First-principles data

Sc3AsTe2 (C2/m, monoclinic), wavelength: 555, thickness: 200 | PBEsol, from the optical spectrum | conduction-electron plasma energy 3.26 eV
RbNa2NpCl6 (R3, rhombohedral) | r2SCAN+U | nearest-neighbour bond length d(Na–Cl) 2.75 Å | nearest-neighbour bond length d(Np–Cl) 2.77 Å | nearest-neighbour bond length d(Rb–Cl) 3.20 Å
sodium vanadium oxyphosphate (P21/c, monoclinic) | r2SCAN+U | unsigned quadrupole coupling constant (QCC) of V 1.31 MHz | maximum vanadium nuclear quadrupole resonance (NQR) frequency 0.268 MHz | Vzz at the P nucleus -0.57 ×10²¹ V/m² | EFG asymmetry (P) 0.62
B3 beryllium sulphide, -2% [110] uniaxial strain | LDA | strain energy 3.332 meV/atom | uniaxial stress (tension positive) -3.714 GPa
Zr3AlC2 MAX phase, dilute solid solution of bismuth | r2SCAN (remark: it replaces Al; with a chemical potential of -0.73 eV for the replaced atom) | solution enthalpy referenced to the pure solute element -1.70 eV
Zn(NO3)2 (R-3), holes | r2SCAN + spin-orbit coupling (remark: The holes are so heavy that they may hop rather than move in bands, which the calculation assumes) | S (900 K, doping 1e+18 cm⁻³) 837 μV K⁻¹ | S (900 K, doping 1e+19 cm⁻³) 639 μV K⁻¹ | S (900 K, doping 1e+20 cm⁻³) 440 μV K⁻¹ | S (900 K, doping 1e+21 cm⁻³) 240 μV K⁻¹
Ba4SnSb4 (P42/nmc, tetragonal) | r2SCAN+rVV10 | number of 5p electrons per barium atom in filled states 6.0 | Ba 5p-band center vs. VBM (occupied states) -13.58 eV | number of 5s electrons per tin atom in filled states 1.4 | Sn 5s-band center vs. VBM (occupied states) -8.09 eV | number of 5p electrons per tin atom in filled states 2.7 | number of 5s electrons per antimony atom in filled states 1.7
Y2Ni3PtGa2 (P3m1, trigonal) | r2SCAN | optical dielectric constant (real part, 633 nm) -5.6 | imaginary part of the relative permittivity at 633 nm 13
P63/mmc Re(10-10) on Fm-3m Au(110), fit 3 | r2SCAN+rVV10 | W_sep 3.40 J/m² | minimum atom–atom distance between film and substrate 2.64 Å | contact potential difference (CPD) -0.268 eV
CsKCaH4 (I4mm, tetragonal) | PBEsol (remark: without LO-TO splitting) | maximum zone-center phonon frequency (no LO-TO splitting) 1156 1/cm
lutetium orthoaluminate (I4/mcm, tetragonal) | r2SCAN shifted to the HSE06 gap | static refractive index n(0) 1.95 | ion-clamped dielectric constant 3.81 | RI at 589 nm 1.98 | long-wavelength birefringence 0.079 | birefringence at 589 nm 0.084 | V-number 57; vs observed: LuAlO3 (Pnma): refractive index = 1.94 (298 K, Ce-activated)
SrPt2Sb2 (C2/m, monoclinic) | r2SCAN | strontium 4d density of states at the Fermi energy per eV per strontium atom 0.34 | platinum 5d density of states at the Fermi energy per eV per platinum atom 0.31 | antimony 5s density of states at the Fermi energy per eV per antimony atom 0.038 | antimony 5p density of states at the Fermi energy per eV per antimony atom 0.35
SrLaZn4 (Imm2, orthorhombic) | r2SCAN | L* (CIELAB colour) 83 | CIELAB red-green coordinate a* 0.00 | color parameter b* 3 | chroma C* 3
P63/mmc WSe2(0001) on I-42d AgAlTe2(103) | r2SCAN+rVV10 with HSE06 band edges | VBO (WSe2 − AgAlTe2) 0.32 eV | CBO (WSe2 − AgAlTe2) -0.23 eV
C24H26Co (P-1, triclinic) | r2SCAN+rVV10 | average volume per atom 9.0 Å³ per atom
Na2MnS2 (Ibam, orthorhombic) | HISS (remark: not the ground state) | magnetic moment 1.00 Bohr magnetons per atom
KYTe2 (R-3m, rhombohedral) | r2SCAN+rVV10 | energy above the convex hull 0.0 meV/atom | E_coh 4.23 eV/atom | mass density 4.55 g/cm³ | formation energy with SOC -1.658 eV/atom
TaMo4Si3 (I4/mcm, tetragonal) | r2SCAN | maximum ρλ over the transport axes 21.8 ×10⁻¹⁶ Ω m²
Sr2PtAg3 (Cm, monoclinic) | r2SCAN | width of the energy range where the principal components of Re ε differ in sign 0.00 eV | mean imaginary part of the interband dielectric function from 800 to 2500 nm 21
Pd2SnSb (Pbcm, orthorhombic) | r2SCAN | Im ε_inter at ħω = 3 eV 8.6 | Im ε_inter at ħω = 5 eV 6.5
Nb3Mo7 (C2/m) | r2SCAN | unscreened Drude plasma energy 7.52 eV | lowest principal unscreened plasma frequency 7.31 eV | lowest plasmon frequency 11.16 eV | localized surface plasmon resonance quality factor −ε1/ε2 at 633 nm 0.06 | opaque-surface solar absorptance α_sol 33 % | fraction of daylight transmitted by a 10-nm-thick film 15 %
Y2PdN2 (I4/mmm, tetragonal) | r2SCAN | rigidity modulus 85.2 GPa | Young's modulus 215 GPa | Poisson ratio (ν) 0.26 | mass density 6.87 g/cm³ | bulk modulus (K) 152 GPa | universal elastic anisotropy (AU) 0.72
I4/mmm Ca4As2O(001) on Ia-3 Lu2O3(100) | r2SCAN+rVV10 with HSE06 band edges | VBO (Ca4As2O − Lu2O3) 3.70 eV | CBO (Ca4As2O − Lu2O3) -0.157 eV
Zr2GeN (P63/mmc), interstitial F | r2SCAN | E_bind (single F interstitial) 2.63 eV | effective volume of one added fluorine atom 9.9 Å³ | total magnetic moment of the cell with one extra F atom relative to the pristine cell 0.00 μB